crystal & symmetry & method & result \\
\hline
Ti4ZnAl5 & P4/m & r2SCAN meta-GGA & unscreened Drude plasma frequency ħω_p 2.93 eV; ħω of the lowest plasmon 16.41 eV; negative of the ratio of the real to the imaginary part of the permittivity at 633 nm 0.03; percentage of solar radiation absorbed by an opaque slab 43 %; visible light transmission (VLT) through a 10 nm film 25 %; width of the hyperbolic frequency range 0.00 eV \\
In2PtPdCa & #129 & r2SCAN meta-GGA & V_zz(Ca) 2.26 ×10²¹ V/m²; η of the EFG at Ca 0.00; Ca NQCC (absolute value) 2.23 MHz; highest nuclear quadrupole resonance frequency of calcium 0.478 MHz; V_zz(Pd) 4.62 ×10²¹ V/m²; η of the EFG at Pd 0.00 \\
Ti5NbSb2 & P-4m2 & r2SCAN meta-GGA & lightness (L*) 80; color coordinate a* 0.00; yellowness (b*) 6; C* 6 \\
Li4CuNi3O8 & C2/m & r2SCAN+U shifted to the HSE06 gap & refractive index at 589 nm in a direction 22° from the a axis 2.41; refractive index n for 589 nm light polarised at 11° to the c axis 2.82; n_b(589 nm) 3.04 \\